Computed values

## ilmenite CoTiO3
rigid-ion Morse (force field) results
unit cell volume (hexagonal axes): 318.1 Å³
number of atoms in the cell: 30

## hexagonal ScPo (space group P6_3/mmc)
PET-MAD-S 1.6 (machine-learned potential) results
unit cell volume (Z = 2): 111.6 Å³
volume per atom: 27.89 Å³

## rhombohedral Zn2In3AlO8 (space group R-3m)
r2SCAN results
unit cell volume (hexagonal axes): 499.3 Å³
number of formula units Z: 3

## monoclinic InGa5S6 (space group Cm)
PET-MAD-S 1.6+D3(BJ) (machine-learned potential) results
unit cell volume (24 atoms): 531.4 Å³

## CsCeTeS (space group P-6m2)
r2SCAN+rVV10 results
unit cell volume: 289.8 Å³
number of atoms in the cell: 8

## trigonal Mg6Ir2Cu (space group P-3m1)
HSEsol results
unit cell volume (Z = 1): 145.7 Å³
volume per atom: 16.19 Å³

## orthorhombic HfZr3O8 (space group Pmmm)
PBE results
unit cell volume: 133.2 Å³
number of formula units Z: 1
volume per atom: 11.10 Å³

## NbFe2Au7 (space group P4/mmm)
r2SCAN results
unit cell volume: 173.9 Å³
number of formula units Z: 1
volume per atom: 17.39 Å³

## orthorhombic Na3GaSiO5 (space group Pna2_1)
r2SCAN results
unit cell volume (40 atoms): 506.8 Å³

## Mo4Se5Te3 (space group P3m1)
PBE+D3(BJ) results
unit cell volume (12 atoms): 254.1 Å³

## Rb2PtF6 (space group P-3m1)
r2SCAN+rVV10 results
unit cell volume: 140.8 Å³
number of formula units Z: 1

## VCuGaAl (space group Pmmm)
r2SCAN results
unit cell volume: 53.36 Å³
number of atoms in the cell: 4
volume per atom: 13.34 Å³

## orthorhombic ordered HfZr0.5Ti0.5Si (space group Fmm2)
PET-OMAD-S (machine-learned potential) results
unit cell volume (24 atoms): 424.6 Å³

## tetragonal K3UO2F5 (space group I4_1/a)
r2SCAN results
unit cell volume (88 atoms): 1504 Å³
volume per atom: 17.09 Å³

## monoclinic Ru2Ga (space group P2_1/m)
r2SCAN results
unit cell volume (Z = 2): 81.29 Å³

## rhombohedral Be2Zn3S3Te2 (space group R3m)
MACE-MPA-0 (machine-learned potential) results
unit cell volume (hexagonal axes): 636.4 Å³
number of atoms in the cell: 30

## monoclinic Ag2CdGeO3Se (space group Cm)
HSE06 results
unit cell volume: 276.8 Å³
number of atoms in the cell: 16
volume per atom: 17.30 Å³

## tetragonal GdIr2Ge2 (space group P4/nmm)
r2SCAN results
unit cell volume: 178.8 Å³
number of atoms in the cell: 10
volume per atom: 17.88 Å³

## monoclinic PdMo2O7 (space group C2)
HSE06 results
unit cell volume (Z = 2): 466.8 Å³
volume per atom: 23.34 Å³

## orthorhombic NaZnHBr2 (space group Pmmm)
PBEsol results
unit cell volume: 97.05 Å³
number of atoms in the cell: 5
volume per atom: 19.41 Å³

## rhombohedral NaFeS2 (space group R3)
r2SCAN results
unit cell volume (hexagonal axes, Z = 9): 950.4 Å³
volume per atom: 26.40 Å³

## triclinic ordered Al0.5In0.5P0.5As0.25Sb0.25 (space group P1)
PBEsol results
unit cell volume (8 atoms): 202.7 Å³

## monoclinic W6C5 (space group C2/m)
PET-OMAD-S (machine-learned potential) results
unit cell volume: 236.4 Å³
number of atoms in the cell: 22

## rock-salt YBi (space group Fm-3m)
r2SCAN+rVV10 results
unit cell volume (8 atoms): 249.2 Å³